First-principles data

r²SCAN gives a (010)-oriented orthorhombic Y3Ge5 surface (top layer Ge, then Y) a surface energy per unit area of 0.82 J/m^2. r²SCAN predicts that V5Mo2 (R-3m, no. 166) (lattice fixed to that of Nb5Mo2) has a calculated band gap of 0.00 eV. r²SCAN with HSE06 band edges gives interstitial Mg in brannerite-type MgV2O6 (C2/m) (in the growth that favours it most) (remark: further charges may be stable) a defect formation energy E^f for a mid-gap Fermi level of 0.95 eV. r²SCAN gives CdH2P2O7 (C2/c) an electron effective mass along a direction 20° from [10−1] of 0.48 m_e, an electron effective mass along b of 0.49 m_e and an electron effective mass along a direction 4° from [101] of 0.54 m_e. r²SCAN+rVV10 predicts that Cs3Ce2SnS6 (C2/m, no. 12) has a heat of formation of -1.72 eV atom⁻¹. PBEsol+DMFT gives RhCu3 (I4/mmm, no. 139) a largest screened d-shell local moment in the paramagnetic phase of 0.140 μ_B, a largest instantaneous d-shell moment m_inst of 1.114 μ_B and a quasiparticle mass renormalisation of 1.153. GGA-PBEsol gives HfZrSi2As2 (P4mm) (on the lattice of HfZrGe2As2) (remark: doubtful) a D(E) averaged from about 0.2 eV below to about 0.2 eV above EF of 0.351 states/eV per atom. r²SCAN gives the Na_Pt defect (next to 12 Pt) in Pt7Cu (Fm-3m, no. 225) (substituted fraction x = 1/28) a D(E) averaged from about 0.4 eV below to about 0.4 eV above EF of 1.039 states/eV per atom. r²SCAN+rVV10 predicts that LiTlPaSe3 (P2_1/m, no. 11) has a modulus of the Pa atomic spin moment with SO coupling of 0.86 μ_B. r²SCAN gives Si_Hf-Al_Zr in HZO (Pc, no. 7) (ordered alloy phase) (remark: some electrons of Al_Zr–Si_Hf(-2) may be the host's own) a (−/2−) level relative to the valence band maximum of 4.37 eV. r²SCAN gives Rh2AgSn2 (P4/mbm) a Fermi-level DOS projected onto Rh 4d orbitals (per eV per Rh atom) of 0.46, a Fermi-level DOS projected onto Ag 4d orbitals (per eV per Ag atom) of 0.033, a Fermi-level DOS projected onto Sn 5s orbitals (per eV per Sn atom) of 0.027 and a Fermi-level DOS projected onto Sn 5p orbitals (per eV per Sn atom) of 0.20. r²SCAN predicts that CrFe2PtN (P4/mmm, no. 123) has a Fermi-level DOS projected onto Cr 3d orbitals (per eV per Cr atom) of 0.43, a Fermi-level DOS projected onto Fe 3d orbitals (per eV per Fe atom) of 0.73, a Fermi-level DOS projected onto Pt 5d orbitals (per eV per Pt atom) of 0.21 and a Fermi-level DOS projected onto N 2p orbitals (per eV per N atom) of 0.062. r²SCAN predicts that a (110)-oriented Ca2Fe7O11 surface (C2/m, no. 12) (top layer O (out of FeO2), then Fe, from the bulk band edges) has a conduction band minimum below the vacuum level of 3.43 eV. r²SCAN predicts that Ta5RhPt4 (P4/mmm) (remark: metallic, and in good metals electrons carry most of the heat) has a bulk-to-shear modulus ratio of 2.24, a longitudinal acoustic velocity of 4.77 km s⁻¹, a S-wave velocity VS of 2.52 km s⁻¹, a Debye velocity of 2.82 km s⁻¹, a Debye characteristic temperature of 333 K and a lower limit of lattice thermal conductivity of 0.86 W/m-K. r²SCAN+rVV10 gives I-4 Hg2GeSe4(001) on Ia-3 Mg3P2(110) a work of separation per unit area of 0.70 J/m^2, a minimum interfacial distance of 2.31 Å and an interface dipole Δ of 0.19 eV. MACE-MPA-0 (machine-learned potential) predicts that LuZnPO (R-3m, no. 166) has an average volume per atom of 16.0 Å³ per atom.